{"compound": "rhombohedral SmTlSe₂", "space_group": "R-3m", "method": "hybrid DFT (HSE06)", "σa/τ (undoped, 900 K) [×10¹⁸ per Ω m s]": 0.00028, "intrinsic c-axis conductivity normalised by the relaxation time τ at 900 K [×10¹⁸ per Ω m s]": 0.00034}
{"compound": "tetragonal Ni₄BaAs₃", "space_group": "P4/mmm", "method": "DFT (r2SCAN)", "remark": "metallic, and in good metals electrons carry most of the heat", "B/G ratio": 2.68, "longitudinal sound velocity [km/s]": 4.43, "transverse wave speed cT [km/s]": 2.21, "average elastic wave velocity vm [km/s]": 2.48, "ΘD [K]": 285, "κ_min [W/mK]": 0.73}